Calculated properties

We ran DFT-r2SCAN on orthorhombic CsCaYF6 (Imma) and found that its electron effective mass for density of states calculations is 0.59 m_0, its Nc at 300 K is 1.1e+19 per cm³, its gap to the next-higher conduction band is 1.49 eV, its mh* is 15 m_0, its mdh* is 17 m_0 and its Nv at 300 K is 1.8e+21 per cm³.